Computed values

## GaAl7P8 (P3m1)
r2SCAN+rVV10 results
unit cell volume: 326.7 Å³
number of formula units Z: 1
volume per atom: 20.42 Å³

## SnSi7 (Amm2)
r2SCAN meta-GGA results
unit cell volume: 347.8 Å³
number of atoms in the cell: 16
volume per atom: 21.74 Å³